At the r2SCAN with HSE06 band edges level, a P vacancy (V_P) in luzonite-type InGa₃P₄ (P-43m, cubic) (at the chemical potential limit most favorable to the defect) shows an E_form at the VBM (q = -3) of 7.07 eV.